Calculations on Au4CuIn in Cmmm with HSE06 hybrid DFT yield a unit cell volume of 208.0 Å³ and a number of atoms in the cell of 12.